Compound, Space group, Functional, Result, experiment
GaB4N5, P3, r2SCAN, modulus of elasticity in shear 205 GPa; Young's modulus 505 GPa, -
Y2MgPd, P4/mmm, r2SCAN, modulus of elasticity in shear 26.9 GPa; Young's modulus 70.1 GPa; transverse contraction ratio 0.30; mass per unit volume 5.24 g/cm3; inverse volume compressibility 55.7 GPa; Ranganathan–Ostoja-Starzewski anisotropy index 0.74, -
K6Si2O7, P2_1/c, r2SCAN, modulus of elasticity in shear 23 GPa; Young's modulus 60 GPa, -
Li2MnPt9, P4/mmm, r2SCAN, modulus of elasticity in shear 90 GPa; Young's modulus 236 GPa, -
Ca4ScAg5, P4/mmm, r2SCAN, modulus of elasticity in shear 18.8 GPa; Young's modulus 49.7 GPa; transverse contraction ratio 0.32; mass per unit volume 5.18 g/cm3; inverse volume compressibility 46.5 GPa; Ranganathan–Ostoja-Starzewski anisotropy index 0.15, -
β-MoB, Cmcm, r2SCAN, modulus of elasticity in shear 207 GPa; Young's modulus 513 GPa, "MoB (α, I41/amd): Young's modulus 345 GPa (298 K)"
Ba5Ru2O9Br2, P6_3/mmc, r2SCAN, modulus of elasticity in shear 23.3 GPa; Young's modulus 60.8 GPa; transverse contraction ratio 0.30; mass per unit volume 5.19 g/cm3; inverse volume compressibility 50.9 GPa; Ranganathan–Ostoja-Starzewski anisotropy index 1.1, -
C20H12N2O4Pb, P-1, r2SCAN+rVV10, modulus of elasticity in shear 4.8 GPa; Young's modulus 13.0 GPa; transverse contraction ratio 0.34; mass per unit volume 2.21 g/cm3; inverse volume compressibility 10.3 GPa; Ranganathan–Ostoja-Starzewski anisotropy index 16, -
Nd2TiO5, Pnma, r2SCAN, modulus of elasticity in shear 60.1 GPa; Young's modulus 157 GPa; transverse contraction ratio 0.31; mass per unit volume 5.83 g/cm3; inverse volume compressibility 136 GPa; Ranganathan–Ostoja-Starzewski anisotropy index 0.27, -
HgZnTe2, Pmn21, r2SCAN+rVV10, modulus of elasticity in shear 17.6 GPa; Young's modulus 46.9 GPa; transverse contraction ratio 0.33; mass per unit volume 6.93 g/cm3; inverse volume compressibility 46.6 GPa; Ranganathan–Ostoja-Starzewski anisotropy index 0.33, -
RhZn4, I4/m, r2SCAN, modulus of elasticity in shear 44.2 GPa; Young's modulus 120 GPa; transverse contraction ratio 0.35; mass per unit volume 8.89 g/cm3; inverse volume compressibility 133 GPa; Ranganathan–Ostoja-Starzewski anisotropy index 2.5, -
MnAgAl2, P4/mmm, r2SCAN, modulus of elasticity in shear 61.1 GPa; Young's modulus 154 GPa; transverse contraction ratio 0.26; mass per unit volume 6.01 g/cm3; inverse volume compressibility 106 GPa; Ranganathan–Ostoja-Starzewski anisotropy index 0.69, -